DFT results

Measurements on unstrained ZnSe0.5Te0.5 (alloy, F-43m) find a band gap of 2.12 eV.
Task: estimate the HSE06@PBE result for SeTeZn$_2$ (space group #156) (-3.6% uniaxial strain along [0001], other dimensions held).
Answer: computed smallest direct gap 1.502 eV

Task: estimate the HSE06@PBE result for Ga8TeSe7 (space group P3m1) (-2.4% biaxial strain in the (0001) plane, other dimensions held).
Answer: computed band gap 0.97 eV